{"compound": "Rb5PuO4", "space_group": "P-1", "method": "HSE06", "computed min. direct gap [eV]": 0.49}
{"compound": "RbGa2Al5O2N6", "space_group": "Cmc21", "method": "r2SCAN+rVV10", "theoretical density [g/cm³]": 4.24, "energy above the convex hull of competing phases [meV/atom]": 63, "E_coh [eV/atom]": 5.42}